With DFT-r2SCAN, we obtain for Sr2Pd4GeSi3 in P-4m2 an elastic stiffness constant C11 of 161 GPa, an elastic stiffness constant C12 of 54.9 GPa, an elastic stiffness constant C13 of 85.2 GPa, an elastic stiffness constant C33 of 140 GPa, an elastic stiffness constant C44 of 51.8 GPa and an elastic stiffness constant C66 of 26.3 GPa.
Calculations on PtIrS4 in C2/m with r2SCAN+rVV10 yield a B_0 of 75 GPa.
With DFT-r2SCAN, we obtain for YFeAl3 in Pnma a mean atomic volume of 17.9 Å³/atom.
Calculations on Ba2LaZn2TaO8 in P4/mmm with DFT-r2SCAN yield a B_0 of 148 GPa.
With r2SCAN+rVV10, we obtain for RbMgPdCl6 in C2 an electron effective mass m* of 8.90 mₑ.
Calculations on K2PtC2 in P-3m1 (600 K) with DFT-r2SCAN yield a κ_L along a in a single 100 nm grain of 0.84 W/(m·K), a lattice thermal conductivity κ_L of an individual 100 nm crystallite along the b axis of 0.84 W/(m·K) and a c-axis lattice thermal conductivity of a single 100 nm grain of 8.0 W/(m·K).
With DFT-r2SCAN, we obtain for zincblende zinc oxide ([001] axis strained by +4.5%, remaining dimensions unchanged) a computed energy gap of 1.01 eV. As measured, unstrained ZnO (zinc blende, F-43m) has a band gap of 3.27 eV.
With DFT-PBEsol, we obtain for Tl2CdPbS4 in P4/nbm a mean atomic volume of 24.8 Å³/atom.
Calculations on chalcopyrite copper gallium telluride with DFT (LDA) yield a polycrystalline shear modulus G of 28.9 GPa, an isotropic modulus of elasticity E of 75.1 GPa, an aggregate Poisson's ratio of 0.297, an elastic stiffness constant C11 of 86.8 GPa, an elastic stiffness constant C12 of 49.8 GPa and an elastic stiffness constant C13 of 49.2 GPa. In the lab, it shows a Young's modulus of 60.4 GPa (chalcopyrite, ultrasound).
With DFT-PBEsol, we obtain for CdHfSb in P4/nmm a mean atomic volume of 22.7 Å³/atom.
Calculations on amorphous SnO2–SiO2–Ga2O3 (73.3 mol% SnO2, 22 mol% SiO2, 4.7 mol% Ga2O3) with r2SCAN+rVV10 (remark: a learned potential made the glass) yield a minimum thermal conductivity at 300 K (Cahill-Pohl model) of 0.93 W/(m·K), a high-temperature limit of the Cahill-Pohl minimum thermal conductivity of 1.0 W/(m·K), a longitudinal sound speed c_L of 4.94 km s⁻¹ and a transverse speed of sound of 2.66 km s⁻¹.
With DFT-r2SCAN, we obtain for tetragonal CeC2 in I4/mmm a plasma frequency ω_p of 3.16 eV, an RMS Fermi velocity of 3.12 ×10⁵ m/s, an interconnect figure of merit ρλ of 18.5 ×10⁻¹⁶ Ω m², a smallest intraband plasma frequency of 2.50 eV, a largest principal plasma frequency of 4.18 eV and a ρλ along the most favorable axis of 11.5 ×10⁻¹⁶ Ω m².
Calculations on a (100) slab of Ca2ZnAsN in P2_1/m (CaN-terminated, with Ca beneath, from the bulk band edges) with DFT-HSE06 yield a surface ionization energy of 2.64 eV.
Calculations on AuGeTe in Pca2_1 with DFT-r2SCAN yield a ρ of 9.33 g/cm³, a formation energy with respect to competing phases of 44 meV/atom, an E_coh of 3.22 eV atom⁻¹ and a N(E_F) of 0.48 per eV per atom.
With r2SCAN+D3(BJ), we obtain for Au2P2SeS3 in Cm (remark: doubtful: the cell and its end members may not have kept one structure) a mixing enthalpy with respect to Pm AuPS2 and Pm AuPSe2 of 18.62 meV/atom.
Calculations on NaCuI2Br6 in P-1 with r2SCAN+rVV10 yield a DOS at E_F with SOC of 0.22 per eV per atom.